Calculated properties

formula	space group	method	result
VRh2Ni	#123	HSE06 hybrid DFT	conventional cell volume (4 atoms) 49.87 Å³
MoNi3	Pm-3n	r2SCAN meta-GGA	conventional cell volume 93.99 Å³; number of formula units Z 2; volume per atom 11.75 Å³
Na5LiSe6	#189	DFT (PBEsol)	conventional cell volume 292.8 Å³; number of atoms in the cell 12; volume per atom 24.40 Å³
Mg2Ag3Al	#65	r2SCAN meta-GGA	conventional cell volume 414.5 Å³; number of formula units Z 4
SrMg2PtSi	#107	r2SCAN meta-GGA	conventional cell volume (Z = 2) 221.5 Å³
CeNiSn	#216	r2SCAN meta-GGA	conventional cell volume (Z = 4) 267.6 Å³
RuV2O5	#2	r2SCAN+U	conventional cell volume (Z = 2) 166.1 Å³
CdSnO3	C2/m	DFT (PBEsol)	conventional cell volume (Z = 4) 279.3 Å³
PdPtTe2	#164	SevenNet-0 (machine-learned potential)	conventional cell volume 89.44 Å³; number of atoms in the cell 4; volume per atom 22.36 Å³
Pt7Ni4	P-1	SevenNet-0 (machine-learned potential)	conventional cell volume 154.5 Å³; number of formula units Z 1; volume per atom 14.05 Å³
RuCd2H6	#148	r2SCANh	conventional cell volume (hexagonal axes, 27 atoms) 248.9 Å³; volume per atom 9.220 Å³
NaSrIrCl6	#163	r2SCAN+rVV10	conventional cell volume 454.9 Å³; number of atoms in the cell 18
YSiF7	Pmmn	r2SCAN+rVV10	conventional cell volume (Z = 2) 198.5 Å³
WC-type NbN	-	r2SCAN meta-GGA	conventional cell volume 21.72 Å³; number of atoms in the cell 2
Sr3V2MoGe3	#11	r2SCAN meta-GGA	conventional cell volume 1743 Å³; number of formula units Z 8; volume per atom 24.21 Å³
IrF4	#43	r2SCAN meta-GGA	conventional cell volume 512.4 Å³; number of atoms in the cell 40
Rb2NiO3	#12	r2SCAN+U	conventional cell volume (Z = 4) 457.7 Å³; volume per atom 19.07 Å³
PtNiSi2	#31	DFT (PBE)	conventional cell volume (8 atoms) 110.8 Å³
PtNiSi	F-43m	DFT (PBE)	conventional cell volume 176.9 Å³; number of formula units Z 4
Y6PtSe2S3	#12	r2SCAN meta-GGA	conventional cell volume 546.5 Å³; number of atoms in the cell 24
WRu	#131	r2SCAN meta-GGA	conventional cell volume 120.4 Å³; number of formula units Z 4; volume per atom 15.05 Å³
wurtzite CdTe	-	HSE06+D3	conventional cell volume 134.0 Å³; number of atoms in the cell 4
GePb3C4	#25	rev-vdW-DF2	conventional cell volume (8 atoms) 136.6 Å³
FeNi9Cu2	#123	r2SCAN meta-GGA	conventional cell volume 128.9 Å³; number of formula units Z 1
hexagonal NiSe	-	MACE-MPA-0 (machine-learned potential)	conventional cell volume 62.36 Å³; number of formula units Z 2
MoSeTe	#160	PBE+D3(BJ)	conventional cell volume (hexagonal axes, 9 atoms) 197.0 Å³; volume per atom 21.89 Å³
Ir2Pt3P10	#14	HSEsol	conventional cell volume 448.5 Å³; number of formula units Z 2
Pb4HgS5	#166	revPBE0	conventional cell volume (hexagonal axes) 773.9 Å³; number of atoms in the cell 30
Bi2O2S	#139	r2SCAN meta-GGA	conventional cell volume (Z = 2) 177.3 Å³
BP	P63/mmc	GFN1-xTB (tight binding)	conventional cell volume 62.97 Å³; number of atoms in the cell 4
TaTiWC3	#107	r2SCAN meta-GGA	conventional cell volume 127.1 Å³; number of formula units Z 2; volume per atom 10.59 Å³
Zr2ON2	#15	DFT (PBEsol)	conventional cell volume (20 atoms) 251.8 Å³